| crystal | space group | functional | result |
|---|---|---|---|
| monoclinic K2S2O5 | P21/m | HSE06 hybrid DFT | unit-cell volume 328.4 Å³; number of atoms in the cell 18 |
| Mg2Pb3S4Se | R3m | DFT-LDA | unit-cell volume (hexagonal axes, 30 atoms) 850.7 Å³ |
| trigonal SnGeSi | P3m1 | DFT (PBEsol) | unit-cell volume 153.4 Å³; number of atoms in the cell 6 |
| BaSrF4 | P4/mmm | DFT-LDA | unit-cell volume 99.79 Å³; number of atoms in the cell 6; volume per atom 16.63 Å³ |